According to DFT (r2SCAN), TaNbZn2 [P4/mmm] has an interband ε_2 averaged over 800–2500 nm of 25.

According to DFT (r2SCAN), ScPd4In [C2/m, no. 12] has an interband ε_2 averaged over 800–2500 nm of 34.

At the DFT (r2SCAN) level, Fe2RhCu [Cmmm, no. 65] shows an interband ε_2 averaged over 800–2500 nm of 31.

At the DFT (r2SCAN) level, Ba2PdGa3Al4 [P-4m2] shows an interband ε_2 averaged over 800–2500 nm of 30.